DFT results

r2SCAN gives Ca$_{4}$IrZn (space group C2/c, no. 15) a plasma frequency of 2.63 eV, a rms Fermi velocity of 3.73 ×10⁵ m/s, a resistivity times mean free path of 28.1 ×10⁻¹⁶ Ω m², a lowest plasma frequency of 2.27 eV, a highest plasma frequency of 3.22 eV and a resistivity times mean free path along best axis of 20.0 ×10⁻¹⁶ Ω m². r2SCAN predicts that Sr$_{5}$Sn$_{2}$ (space group C2/c, no. 15) has a resistivity times mean free path along worst axis of 239 ×10⁻¹⁶ Ω m². r2SCAN gives Sc$_{2}$Pd$_{3}$Si$_{2}$ (space group Pbam, no. 55) a reflectance (450 nm) of 46 %, a reflectance (550 nm) of 49 %, a reflectance (633 nm) of 52 % and a reflectance (650 nm) of 53 %. In experiments on InP (F-43m), the band gap is 1.35 eV (sphalerite, at Γ). GW (G0W0@r²SCAN) gives zinc-blende InP (space group F-43m) a calculated band gap of 1.39 eV. revTPSS gives the (11$\bar{2}$0) surface plane of BeCdHgS$_{3}$ (space group P3m1, no. 156) (7.8 Å film) a surface ionization energy of 5.86 eV. r²SCAN+rVV10 gives Nb$_{3}$SeI$_{4}$Cl$_{3}$ (space group P3m1, no. 156) a hole mass (in the ab plane) of 6.7 m_e and a hole mass (along c) of 13 m_e. r2SCAN predicts that monoclinic P4Sc2TiZr (space group P2/m) has an elastic constant (C44) of 98.8 GPa, an elastic constant (C55) of 98.0 GPa, an elastic constant (C66) of 78.6 GPa, an elastic constant (C15) of -29.0 GPa, an elastic constant (C25) of 29.3 GPa and an elastic constant (C35) of -0.1 GPa. PBEsol gives Ba4PI4Br (space group C2/m) (-0.8% biaxial strain in the (100) plane) (remark: without LO-TO splitting) a highest zone-center phonon frequency of 195 cm⁻¹.